* TlTeI3 (space group P21/c), temperature: 900, bands: hse06, carriers: holes, doping: 19: AMSET without the carriers' screening of phonons (r2SCAN's bands fitted to HSE06's, with spin-orbit coupling) AMSET hole drift mobility at T = 900 K 1 cm²/(V s), AMSET hole mobility along the second-best axis at 900 K 0.0 cm²/(V s), fraction of hole scattering due to polar phonons in the pure crystal at 900 K 92 %, Fröhlich scattering rate for holes in the pristine material at 900 K 1037.1 per ps, μ_h (p = 10¹⁹ cm⁻³, 900 K, AMSET) 1 cm²/(V s), AMSET electrical conductivity at 900 K for a hole concentration of 10¹⁹ cm⁻³ 1 S/cm
* AgMgGaSe3 (space group #8), vacancy on the Mg sublattice, defect formation energy minimized over growth conditions: r2SCAN+rVV10 with HSE06 band edges (remark: further charges may be stable) formation energy at the VBM for charge state -1 1.37 eV, formation energy at the VBM for charge state -2 2.00 eV
* ZrTiSb2 (space group P21), neutral Ti interstitial, 32-atom cell, from the pure elements: PBEsol defect formation energy 2.89 eV
* La2Ni3CuP4 (space group #115): r2SCAN interband imaginary permittivity ε″ at 0.5 eV 51, interband imaginary permittivity ε″ at 0.75 eV 45, interband imaginary permittivity ε″ at 1 eV 27, interband imaginary permittivity ε″ at 1.25 eV 16, interband imaginary permittivity ε″ at 1.5 eV 11, interband imaginary permittivity ε″ at 2 eV 15
* RbMo6Se7 (space group R-3): r2SCAN average partial charge on rubidium by Bader partitioning 0.86 e, average partial charge on molybdenum by Bader partitioning 0.76 e, average partial charge on selenium by Bader partitioning -0.78 e
* hydrogenated amorphous silicon, with 10% H, vacancy on the H site, averaged over sites: HSE06 (remark: this method missed its lab check in oxides; a learned potential made the glass; only 1 of 6 sites gave a value) E_t − E_V, vertical transition -1 → 0 0.62 eV, vertical charge transition level below the CBM, charge -1 to 0 0.93 eV
* RbCl5 (space group #8): r2SCAN+rVV10 Rb 4p electron count per atom (filled states) 6.0, DOS-weighted average of E − E_VBM over occupied Rb 4p states -9.06 eV, Cl 3p electron count per atom (filled states) 5.1, DOS-weighted average of E − E_VBM over occupied Cl 3p states -2.16 eV
* P-3m1 Ta2C(0001) on I-42d AgGaSe2(103): r2SCAN+rVV10 shortest distance across the interface 2.50 Å, interface dipole barrier 0.28 eV
* U2RhC2 (space group I4/mmm): r2SCAN U 6d contribution to N(E_F) in states per eV per U atom 0.22, U 5f contribution to N(E_F) in states per eV per U atom 1.33, Rh 4d contribution to N(E_F) in states per eV per Rh atom 0.17, C 2p contribution to N(E_F) in states per eV per C atom 0.076
* α-MnSO4: r2SCAN+U (remark: without LO-TO splitting) ω_max(Γ) 1240 1/cm
* YF3 (space group #176), at a temperature of 300 K: r2SCAN lattice thermal conductivity κ_L in the a direction 5.8 W/m·K, b-axis lattice thermal conductivity 5.8 W/m·K, lattice thermal conductivity along the c axis 10 W/m·K
* Hf5O2S8 (space group #12): r2SCAN+rVV10 calculated E_g (direct) 1.67 eV